According to r2SCAN, chalcopyrite ZnGeAs2 in No. 122 has an isochoric molar heat capacity at 50 K of 28.0 J/(mol K), an isochoric molar heat capacity at 100 K of 60.0 J/(mol K), an isochoric molar heat capacity at 200 K of 86.0 J/(mol K), an isochoric molar heat capacity at 298 K of 93.2 J/(mol K), an isochoric molar heat capacity at 600 K of 98.0 J/(mol K) and an isochoric molar heat capacity at 1000 K of 99.2 J/(mol K).
At the r2SCAN+U level, Sr8Fe2Ru2O13 in No. 12 shows an isochoric molar heat capacity at 50 K of 100 J/(mol K), an isochoric molar heat capacity at 100 K of 270 J/(mol K), an isochoric molar heat capacity at 200 K of 453 J/(mol K), an isochoric molar heat capacity at 298 K of 528 J/(mol K), an isochoric molar heat capacity at 600 K of 595 J/(mol K) and an isochoric molar heat capacity at 1000 K of 612 J/(mol K).
According to r2SCAN, Ba2SrSc2O6 in No. 139 has an isochoric molar heat capacity at 50 K of 50 J/(mol K), an isochoric molar heat capacity at 100 K of 118 J/(mol K), an isochoric molar heat capacity at 200 K of 196 J/(mol K), an isochoric molar heat capacity at 298 K of 231 J/(mol K), an isochoric molar heat capacity at 600 K of 262 J/(mol K) and an isochoric molar heat capacity at 1000 K of 270 J/(mol K).
At the r2SCAN level, InGa2F9 in No. 150 shows an isochoric molar heat capacity at 50 K of 42 J/(mol K), an isochoric molar heat capacity at 100 K of 114 J/(mol K), an isochoric molar heat capacity at 200 K of 205 J/(mol K), an isochoric molar heat capacity at 298 K of 246 J/(mol K), an isochoric molar heat capacity at 600 K of 283 J/(mol K) and an isochoric molar heat capacity at 1000 K of 294 J/(mol K).
At the r2SCAN level, hafnon (HfSiO4) shows an isochoric molar heat capacity at 50 K of 9.6 J/(mol K), an isochoric molar heat capacity at 100 K of 34.8 J/(mol K), an isochoric molar heat capacity at 200 K of 75.6 J/(mol K), an isochoric molar heat capacity at 298 K of 99.6 J/(mol K), an isochoric molar heat capacity at 600 K of 130.8 J/(mol K) and an isochoric molar heat capacity at 1000 K of 142.2 J/(mol K).
According to r2SCAN, Y4Zr3O12 in No. 1 has an isochoric molar heat capacity at 50 K of 46 J/(mol K), an isochoric molar heat capacity at 100 K of 144 J/(mol K), an isochoric molar heat capacity at 200 K of 294 J/(mol K), an isochoric molar heat capacity at 298 K of 370 J/(mol K), an isochoric molar heat capacity at 600 K of 443 J/(mol K) and an isochoric molar heat capacity at 1000 K of 462 J/(mol K).
According to r2SCAN, Ag3In2(PO4)3 in C2/c has an isochoric molar heat capacity at 50 K of 98 J/(mol K), an isochoric molar heat capacity at 100 K of 184 J/(mol K), an isochoric molar heat capacity at 200 K of 290 J/(mol K), an isochoric molar heat capacity at 298 K of 354 J/(mol K), an isochoric molar heat capacity at 600 K of 442 J/(mol K) and an isochoric molar heat capacity at 1000 K of 476 J/(mol K).
According to r2SCAN, NaTl2RhF6 in No. 225 has an isochoric molar heat capacity at 50 K of 83 J/(mol K), an isochoric molar heat capacity at 100 K of 142 J/(mol K), an isochoric molar heat capacity at 200 K of 197 J/(mol K), an isochoric molar heat capacity at 298 K of 221 J/(mol K), an isochoric molar heat capacity at 600 K of 241 J/(mol K) and an isochoric molar heat capacity at 1000 K of 246 J/(mol K).
At the r2SCAN level, PtSiSb in No. 61 shows an isochoric molar heat capacity at 50 K of 18.9 J/(mol K), an isochoric molar heat capacity at 100 K of 42.3 J/(mol K), an isochoric molar heat capacity at 200 K of 61.8 J/(mol K), an isochoric molar heat capacity at 298 K of 68.1 J/(mol K), an isochoric molar heat capacity at 600 K of 73.2 J/(mol K) and an isochoric molar heat capacity at 1000 K of 74.1 J/(mol K).
At the r2SCAN level, NdBi2O4Br in P4/mmm shows an isochoric molar heat capacity at 50 K of 53.6 J/(mol K), an isochoric molar heat capacity at 100 K of 98.4 J/(mol K), an isochoric molar heat capacity at 200 K of 149.6 J/(mol K), an isochoric molar heat capacity at 298 K of 172.8 J/(mol K), an isochoric molar heat capacity at 600 K of 192.0 J/(mol K) and an isochoric molar heat capacity at 1000 K of 196.8 J/(mol K).
At the r2SCAN level, CaMg2Al2N4 in No. 8 shows an isochoric molar heat capacity at 50 K of 10.8 J/(mol K), an isochoric molar heat capacity at 100 K of 45.9 J/(mol K), an isochoric molar heat capacity at 200 K of 114.3 J/(mol K), an isochoric molar heat capacity at 298 K of 156.6 J/(mol K), an isochoric molar heat capacity at 600 K of 202.5 J/(mol K) and an isochoric molar heat capacity at 1000 K of 216.0 J/(mol K).
According to r2SCAN+rVV10, S4I2O15 in P1 has an isochoric molar heat capacity at 50 K of 86 J/(mol K), an isochoric molar heat capacity at 100 K of 164 J/(mol K), an isochoric molar heat capacity at 200 K of 271 J/(mol K), an isochoric molar heat capacity at 298 K of 342 J/(mol K), an isochoric molar heat capacity at 600 K of 449 J/(mol K) and an isochoric molar heat capacity at 1000 K of 491 J/(mol K).
According to r2SCAN+U+rVV10, Cs3MnI5 in No. 140 has an isochoric molar heat capacity at 50 K of 166.5 J/(mol K), an isochoric molar heat capacity at 100 K of 202.5 J/(mol K), an isochoric molar heat capacity at 200 K of 217.8 J/(mol K), an isochoric molar heat capacity at 298 K of 221.4 J/(mol K), an isochoric molar heat capacity at 600 K of 224.1 J/(mol K) and an isochoric molar heat capacity at 1000 K of 224.1 J/(mol K).
At the r2SCAN level, BaF3 in No. 59 shows an isochoric molar heat capacity at 50 K of 29.6 J/(mol K), an isochoric molar heat capacity at 100 K of 60.8 J/(mol K), an isochoric molar heat capacity at 200 K of 85.2 J/(mol K), an isochoric molar heat capacity at 298 K of 92.4 J/(mol K), an isochoric molar heat capacity at 600 K of 97.6 J/(mol K) and an isochoric molar heat capacity at 1000 K of 99.2 J/(mol K).
At the r2SCAN+U level, Ca2HfVO6 in P21/c shows an isochoric molar heat capacity at 50 K of 25 J/(mol K), an isochoric molar heat capacity at 100 K of 80 J/(mol K), an isochoric molar heat capacity at 200 K of 159 J/(mol K), an isochoric molar heat capacity at 298 K of 197 J/(mol K), an isochoric molar heat capacity at 600 K of 233 J/(mol K) and an isochoric molar heat capacity at 1000 K of 243 J/(mol K).
According to r2SCAN+rVV10, Co(C2H8N2)(C2O4) in P-1 has an isochoric molar heat capacity at 50 K of 32 J/(mol K), an isochoric molar heat capacity at 100 K of 86 J/(mol K), an isochoric molar heat capacity at 200 K of 150 J/(mol K), an isochoric molar heat capacity at 298 K of 196 J/(mol K), an isochoric molar heat capacity at 600 K of 300 J/(mol K) and an isochoric molar heat capacity at 1000 K of 370 J/(mol K).